Computed values

## Bi2FeO6 (space group P42/mnm)
r2SCAN+U results
unit-cell volume: 235.8 Å³
number of atoms in the cell: 18

## LaIr<sub>2</sub>GeSi (space group I4mm, no. 107)
HSE06 results
volume of the conventional unit cell: 179.6 Å³
number of atoms in the cell: 10